Simulation summary

| crystal | symmetry | case | theory | remark | result |
|---|---|---|---|---|---|
| Cu₂Cd₀.₂₅Mn₀.₇₅SiS₄ | Pmn2₁, #31 | randomly mixed alloy | r²SCAN | - | average magnitude of the local Mn spin moment (atomic spheres) 4.18 μ_B |
| ZrTeFI | R3m, #160 | R3m order with 55% unlike pairs | vdW-DF3-opt1 | doubtful: it includes the strain energy of another functional's geometry | energy measured from that of the R3m ordering with an unlike-pair fraction of 40% 9.044 meV per atom |
| LiScTl2 | P4/mmm | - | r²SCAN | - | principal component of the electric field gradient at the lithium site 0.07 ×10²¹ V/m²; (Vxx − Vyy)/Vzz at the Li site 0.00; Li NQCC (absolute value) 0.064 MHz; highest nuclear quadrupole resonance frequency of lithium 0.032 MHz; principal component of the electric field gradient at the scandium site -1.65 ×10²¹ V/m²; (Vxx − Vyy)/Vzz at the Sc site 0.00 |
| ZnHgS₂ | Cm, #8 | Zn antisite on the Hg site, site 2a at 0 0 0 | DD-RSH-CAM | further charges may be stable | charge-state transition level (2+/0) referenced to the VBM 0.05 eV; charge-state transition level (2+/0) under the CBM 1.86 eV |
| C₆H₁₀N₃O₁₁P₂Tb | C2/c, #15 | - | r2SCAN+rVV10 | - | elastic constant C11 97.0 GPa; elastic constant C12 18.5 GPa; elastic constant C13 14.1 GPa; elastic constant C22 51.7 GPa; elastic constant C23 13.7 GPa; elastic constant C33 82.5 GPa |
| CaCoC | P4/nmm | - | PBEsol+DMFT | - | largest paramagnetic-state d-shell local moment at long times 0.060 μ_B; highest instantaneous on-site magnetic moment of the d electrons 1.424 μ_B; QP mass enhancement 1.103 |
| Rb2NaCuCl6 | Fm-3m | - | r2SCAN+rVV10 | - | mean-field transition temperature TMF 51 K; ΘCW -154 K; bandwidth of spin-wave excitations 27 meV; fastest spin-wave speed 20 km s⁻¹ |
| Al₃CaRbSi₅O₁₆ | P1̄, #2 | - | r2SCAN+rVV10 | - | magnetic moment per atom 0.00 μB/atom |
| D019 GaFe₃ | - | -1.6% biaxial strain in the (10-10) plane | PBEsol+DMFT | - | largest paramagnetic-state d-shell local moment at long times 1.459 μ_B; highest instantaneous on-site magnetic moment of the d electrons 2.171 μ_B; QP mass enhancement 3.658 |
| RbK2TlF6 | P21/c | - | r²SCAN | - | K NQCC (absolute value) 2.48 MHz; highest nuclear quadrupole resonance frequency of potassium 1.43 MHz; principal component of the electric field gradient at the thallium site 4.83 ×10²¹ V/m²; (Vxx − Vyy)/Vzz at the Tl site 0.72 |
| anti-K2NiF4-type Ba₄Sb₂O | - | O vacancy | r2SCAN+rVV10 with HSE06 band edges | further charges may be stable; The perfect crystal gains by a distortion that a defect or a carrier set off in another calculation, so it is probably unstable at 0 K, and these numbers are for the undistorted form | FWHM at 300 K of the luminescence from electron capture by a centre of charge +2 0.32 eV |
| P-3m1 Co2AlSi2(01-11) on Pnma YScO3(001) | - | - | r2SCAN+rVV10 | - | shortest film–substrate distance 1.70 angstrom; interface dipole potential 1.60 eV |
| InCu₂Ho | Fm3̄m, #225 | - | r²SCAN | - | average Bader volume per Ho atom 15.6 Å3; average Bader volume per Cu atom 16.9 Å3; average Bader volume per In atom 21.0 Å3 |
| PbPtSe3 | Pnma | - | vdW-DF-cx | - | calculated Eg 0.00 eV |
| Pd₂HgRbF₈ | P1̄, #2 | - | r²SCAN | - | average partial charge on rubidium by Bader partitioning 0.93 e; average partial charge on mercury by Bader partitioning 1.37 e; average partial charge on palladium by Bader partitioning 1.38 e; average partial charge on fluorine by Bader partitioning -0.63 e |
| Ru₅Mo₂ (112̄0) | R3̄m, #166 | 4.0 Å film | PBEsol | - | WF 4.35 eV |
| Pd3FeZn2 | P4/mmm | - | HSE06 | - | formation energy -0.61 eV atom⁻¹ |
| Ti4WC5 | R-3m | - | r²SCAN | - | CIELAB lightness 71; a* -1; CIELAB b* (+ yellow, − blue) -4; C* value in CIELAB color space 4 |
| CoTaHfSi₂ | I4̄m2, #119 | - | PBEsol | - | cell volume per atom 15.3 Å^3/atom |
| TiGdNaO₄ | Pbcm, #57 | - | r²SCAN | - | magnetic moment per atom 0.00 μB/atom |
| Sn₂AuAgCe₂ | P3m1, #156 | on the lattice of Ce2AgAuGe2 | PBEsol | - | calculated Eg 0.00 eV |
| ThK₃F₈ | Pm3̄m, #221 | - | r²SCAN | - | total spin mag. moment incl. SO coupling 0.99 μB per formula unit |
| Ir₅RhW₂ | Amm2, #38 | - | r²SCAN | - | elastic constant C44 214 GPa; elastic constant C55 169 GPa; elastic constant C66 175 GPa |
| α-V₂Mg₂O₇ | P2₁/c, #14 | O vacancy, site 4e at 0.25 0.14 0.68 | r2SCAN with HSE06 band edges | further charges may be stable | E_ZPL (hole capture, initial charge +1) 2.49 eV; structural relaxation energy after a defect of charge +1 captures a hole 0.78 eV; average vibrational quantum for hole capture by a center of charge +1 82 meV; Huang–Rhys factor S (lower bound, hole capture, q = +1) 9.5; classical barrier height Eb for nonradiative h⁺ capture at q = +1 0.93 eV; luminescence band maximum for radiative capture of a hole by the defect with charge +1 1.70 eV |